DFT results

[hybrid DFT (HSE06)] AlGaAs2(001) [zincblende (100)] on top of GaP(100), lattice match 2 (remark: not checked against measurements): valence-band edge of AlGaAs2 above that of GaP = 0.28 eV, conduction-band edge of AlGaAs2 above that of GaP = -0.17 eV
[r2SCAN+rVV10 with HSE06 band edges] ZnSnSb2(100) on top of CsF(100): valence-band edge of ZnSnSb2 above that of CsF = 2.49 eV, conduction-band edge of ZnSnSb2 above that of CsF = -4.50 eV
[r2SCAN+rVV10 with HSE06 band edges] YNiSb(110) on top of Bi2In4S9(001): valence-band edge of YNiSb above that of Bi2In4S9 = 1.61 eV, conduction-band edge of YNiSb above that of Bi2In4S9 = -0.292 eV
[r2SCAN+rVV10 with HSE06 band edges] Sb2Se3(101) on top of MnS(100): valence-band edge of Sb2Se3 above that of MnS = -0.82 eV, conduction-band edge of Sb2Se3 above that of MnS = -2.30 eV
[r2SCAN+rVV10 with HSE06 band edges] AlAs(110) on top of monoclinic Al2O3(100), lattice match 2: valence-band edge of AlAs above that of Al2O3 = 3.37 eV, conduction-band edge of AlAs above that of Al2O3 = -1.29 eV
[r2SCAN+rVV10 with HSE06 band edges] Pnma SrZrO3(101) on Pm-3m SrTiO3(100), fit 2 (remark: this method missed its lab check): valence-band edge of SrZrO3 above that of SrTiO3 = -0.45 eV, conduction-band edge of SrZrO3 above that of SrTiO3 = 1.52 eV [lab value: the interface of SrZrO3 with SrTiO3: valence band offset 0.5 eV (SrTiO3's edge is the higher)]
[r2SCAN+rVV10 with HSE06 band edges] Fm-3m RbBr(110) on F-43m GaAs(110): valence-band edge of RbBr above that of GaAs = -3.41 eV, conduction-band edge of RbBr above that of GaAs = 0.64 eV
[hybrid DFT (HSE06)] I-42d ZnSnSb2(100) on F-43m CdTe(100), fit 2 (remark: not checked against measurements): valence-band edge of ZnSnSb2 above that of CdTe = 1.07 eV, conduction-band edge of ZnSnSb2 above that of CdTe = 0.14 eV